First-principles data

Q: What does r²SCAN with HSE06 band edges give for interstitial H in SrY2S4 in Pnma (in the growth that favours it most)?
A: The defect formation energy at mid-gap is 1.36 eV.

Task: estimate the r²SCAN with HSE06 band edges result for the N_O defect in Pb5Zr4TiO15 in Cm (Wyckoff position 2a at (0.4, 0, 0.42), chemical potentials most favourable to the defect).
Answer: defect formation energy at mid-gap 2.84 eV